Calculations on Ca3V2O8 (R-3m, No. 166) with r²SCAN yield a V_zz(V) of -0.36 ×10²¹ V/m², an electric field gradient asymmetry η at the vanadium nucleus of 0.00, a V NQCC (absolute value) of 0.449 MHz and a highest nuclear quadrupole resonance frequency of vanadium of 0.096 MHz.
With r²SCAN, we obtain for La2CoCuAu (Cmcm, No. 63) a V_zz(La) of 7.73 ×10²¹ V/m², a La NQCC (absolute value) of 38.5 MHz, a highest nuclear quadrupole resonance frequency of lanthanum of 8.16 MHz and a V_zz(Co) of 1.06 ×10²¹ V/m².